Calculated properties

With rev-vdW-DF2, we obtain for In4TeSe2S (No. 10) a conventional cell volume of 492.2 Å³, a number of formula units Z of 2 and a volume per atom of 30.76 Å³.
With PET-MAD-S 1.6 (machine-learned potential), we obtain for TaMo2N3 (No. 164) a cell volume V (12 atoms) of 123.3 Å³.
Calculations on Mg2Sn3O8 (No. 186) with r2SCANh yield a cell volume (Z = 2) of 312.3 Å³.
With DFT-PBE, we obtain for SrNi2Ag6In3 (P6/mmm) a unit cell volume (Z = 1) of 254.6 Å³.